Computed values

crystal, space group, case, method, remark, result
TaNi2Si2, #139, -, HSEsol, -, V/N 12 Å³/atom
Ti2MnPt, #225, -, r2SCAN meta-GGA, -, reflectance at a wavelength of 450 nm 41 %; reflectance at a wavelength of 550 nm 53 %; reflectance at a wavelength of 633 nm 58 %; reflectance at a wavelength of 650 nm 59 %
TlPbNpBr6, Cc, -, r2SCAN+rVV10, -, electron effective mass for density of states calculations 13 m_e; N_c at 300 K 1.1e+21 cm^-3; ΔE to next CB (same spin) 0.07 eV; m_h* (DOS) 16 m_e; effective density of states at the valence band edge at 300 K 1.6e+21 cm^-3; energy separation to the next valence band of the same spin 0.09 eV
HfSnPtS6, #8, -, rev-vdW-DF2, -, V/N 21 Å³/atom
Au2AgZn, #123, at 12 GPa, DFT (PBEsol), -, minimum optical phonon frequency ω_min at the Γ point (imaginary modes negative) 76.70 1/cm
Ag2ZnSiS3Se, #8, -, DFT-LDA, -, E_f -0.5 eV/atom
EuZnGeS4, #70, -, DFT (PBE), -, E_f -1.0 eV/atom
Hf2NbGe2, #127, -, r2SCAN meta-GGA, -, unscreened Drude plasma energy 3.55 eV; minimum Drude plasma frequency over polarization directions 3.35 eV; lowest bulk plasmon energy 18.78 eV; solar-weighted absorptance of an optically thick sample 48 %; luminous transmittance of a 10 nm thick film 29 %; hyperbolic spectral bandwidth Δ(ħω) 0.00 eV
CeGdO2Te, #107, -, HSE06 hybrid DFT, -, computed VBM–CBM gap 2.4 eV
BaIn2, #74, -, DFT (PBEsol), -, minimum optical phonon frequency ω_min at the Γ point (imaginary modes negative) 58.73 1/cm
1T-zirconium(IV) sulfide, -, "point defect N_S, at the chemical potential limit most favorable to the defect", r2SCAN+rVV10 with HSE06 band edges, -, E_form (E_F at midgap) 1.19 eV
Cs2InI5, #107, -, r2SCAN+rVV10, -, computed VBM–CBM gap 1.9 eV
Co5CuP, #123, -, optPBE-vdW, -, E_f 0.0 eV/atom
In2NpBr4Cl2, C2/m, -, r2SCAN+U, -, net spin moment 0.3 Bohr magnetons per atom
TaNi2Zn, #123, -, r2SCAN meta-GGA, -, interband part of Im ε(ω) at a photon energy of 0.5 eV 60; interband part of Im ε(ω) at a photon energy of 0.75 eV 48; interband part of Im ε(ω) at a photon energy of 1 eV 40; interband part of Im ε(ω) at a photon energy of 1.25 eV 31; interband part of Im ε(ω) at a photon energy of 1.5 eV 23; interband part of Im ε(ω) at a photon energy of 2 eV 19
C6H4FeN3O4S, #2, -, r2SCAN + spin-orbit coupling, -, MAE density 0.039 MJ/m³; magnetic anisotropy energy (MAE) 0.054 meV per magnetic atom
KLi2VSi4O12, #5, -, r2SCAN meta-GGA, -, net spin moment 0.0 Bohr magnetons per atom
Th3Se3H3IBr2, #8, -, r2SCAN+rVV10, -, E_f -1.7 eV/atom
CsHgPd2F8, #2, -, r2SCAN meta-GGA, -, average electron effective mass 46.00 m_e
KNa2Au3SbAs, #160, -, r2SCAN meta-GGA, -, minimum optical phonon frequency ω_min at the Γ point (imaginary modes negative) 32.10 1/cm
strontium tin oxide (SrSnO3), #148, -, r2SCAN shifted to the HSE06 gap, -, static refractive index n(0) 1.84; ε_∞ 3.40; real refractive index (589 nm) 1.87; long-wavelength birefringence 0.031; Δn(589 nm) 0.034; Abbe number 40
Ba3Mn2O8, R-3m, -, r2SCAN+U, -, constant-volume specific heat capacity at 298 K 0.397 J/(g K)
Sr2ScBiO6, #148, -, N12, doubtful: it includes the strain energy of another functional's geometry, E_f -2.4 eV/atom
ScRh6GeP3, P-6, -, r2SCAN meta-GGA, -, g(E_F) 0.44 per eV per atom